Within DFT (r2SCAN), BeF$_{6}$LuRb [P2$_{1}$/m, monoclinic] (at 600 kelvin) is found to have a phonon thermal conductivity in the a direction inside one 100 nm grain of 1.1 W/m·K, a b-axis lattice thermal conductivity of a single 100 nm grain of 1.5 W/m·K and a lattice thermal conductivity κ$_{L}$ of an individual 100 nm crystallite along the c axis of 1.1 W/m·K.
Within r²SCAN + spin-orbit coupling, Na2ZrSe3 [C2/m] is found to have a σ/τ at zero doping and T = 900 K of 0.00043 ×10¹⁸ per Ω m s.
ScNi2In2 [P4/nmm] was studied in DFT (r2SCAN), where its atomic volume equals 18.1 A^3/atom.
N on O's site in Ba4PtTi2O10 [Cmce] (site 16g at 0.23 0.11 0.96) was studied in r²SCAN with HSE06 band edges, where its (1+/0) charge transition level above the VBM equals 1.06 eV, its (1+/0) charge transition level below the CBM equals 2.64 eV, its (0/1-) charge transition level above the VBM equals 1.76 eV and its (0/1-) charge transition level below the CBM equals 1.95 eV.